Task: estimate the derived from a search for surface states (r²SCAN) result for GaAlN2 [Pna21].
Answer: bulk bandgap retention at the surface with a semilocal functional 75 %

Q: What does DFT-r2SCAN give for NbMn3Pd12 [P4/mmm]?
A: The Nb 4d partial density of states at the Fermi level per eV per Nb atom is 0.61, the Mn 3d partial density of states at the Fermi level per eV per Mn atom is 0.19 and the Pd 4d partial density of states at the Fermi level per eV per Pd atom is 0.49.

Q: What does evGW0 give for monoclinic KInS2 [C2/c] (on the r2SCAN+rVV10 structure)?
A: The calculated band gap is 4.13 eV.

Q: What does DFT-r2SCAN give for monoclinic ZnPdScO4 [C2/c]?
A: The formation enthalpy is -1.97 eV per atom.